First-principles data

According to DD-RSH-CAM, a Cl-on-O substitution (Cl_{O}) in orthorhombic BaGeO₃ (Wyckoff site 4a, x = 0.24, y = 0.62, z = 0.68) has a trap level Et − Ev (1-/1+) of 5.23 eV and a trap depth Ec − Et (1-/1+) of 2.39 eV.
According to r2SCAN+rVV10 with HSE06 band edges, an Al-on-Sn substitution (Al_{Sn}) in Ag₂BeSe₄Sn [#82] has a trap level Et − Ev (1-/0) of 0.06 eV and a trap depth Ec − Et (1-/0) of 1.37 eV.
According to HSE06, O vacancy in Ca3WO6 [R-3] (site 18f at 0.03 0.19 0.4) (remark: further charges may be stable) has a trap level Et − Ev (1+/2+) of 3.50 eV, a trap depth Ec − Et (1+/2+) of 1.37 eV, a trap level Et − Ev (0/1+) of 4.16 eV and a trap depth Ec − Et (0/1+) of 0.72 eV.
According to HSE06, a Cl–vacancy defect pair (Cl_{Te}–V_{Zn}) in TeZn has a trap level Et − Ev (0/1+) of 0.07 eV, a trap depth Ec − Et (0/1+) of 2.17 eV, a trap level Et − Ev (1-/0) of 0.20 eV and a trap depth Ec − Et (1-/0) of 2.03 eV.
At the PBE0 level, a vacancy–H defect pair (V_{Ga}–Hᵢ) in beta-Ga₂O₃ [#12] (remark: v_Ga–H_i(+2) can rearrange into a lower defect; the host may rearrange around v_Ga–H_i(+2); the host may rearrange around v_Ga–H_i(+1); v_Ga–H_i can rearrange into a lower defect) shows a trap level Et − Ev (1+/2+) of 1.34 eV.
According to HSE06, a missing S atom (V_{S}) in Bi₂La₄S₉ [#62] (4c site (0.5, 0.25, 0.61)) (remark: further charges may be stable) has a trap level Et − Ev (0/2+) of 1.11 eV and a trap depth Ec − Et (0/2+) of 0.60 eV.
According to HSE06, a Cl-on-O substitution (Cl_{O}) in C₉H₆CrO₃ [#11] (Wyckoff 4f, x = 0.43, y = 0.06, z = 0.28) has a trap level Et − Ev (0/1+) of 1.76 eV, a trap depth Ec − Et (0/1+) of 2.41 eV, a trap level Et − Ev (1-/0) of 3.64 eV and a trap depth Ec − Et (1-/0) of 0.53 eV.
According to r²SCAN, a B–Sc defect pair (B_{Mg}–Sc_{Mg}) in MgO has a trap level Et − Ev (1+/2+) of 4.40 eV, a trap level Et − Ev (0/1+) of 5.02 eV and a trap level Et − Ev (1-/0) of 4.94 eV.
According to PBE0, a B–P defect pair (B_{Si}–P_{Si}) in β-N₄Si₃ (remark: some electrons of B_Si–P_Si(-4) may be the host's own; B_Si–P_Si(-4) may not be converged) has a trap level Et − Ev (4-/2-) of 6.00 eV.
At the r2SCAN with HSE06 band edges level, F on S's site in Ca2SiS4 [Pnma] (site 8d at 0.17 0.54 0.27) shows a trap level Et − Ev (1-/1+) of 2.85 eV and a trap depth Ec − Et (1-/1+) of 1.40 eV.
At the r2SCAN with HSE06 band edges level, In on Zn's site in Zn3InGaO6 [R3m] (site 3a at 0 0 0.52) (remark: further charges may be stable) shows a trap level Et − Ev (0/1+) of 2.77 eV and a trap depth Ec − Et (0/1+) of 0.03 eV.
At the r2SCAN with HSE06 band edges level, a P-on-Si substitution (P_{Si}) in Cd₃O₅Si [#129] (remark: Its formation energy is below zero at every Fermi level, so either the crystal takes up this defect in bulk, or a competing phase that would limit it isn't listed) shows a trap level Et − Ev (0/1+) of 2.50 eV and a trap depth Ec − Et (0/1+) of 0.02 eV.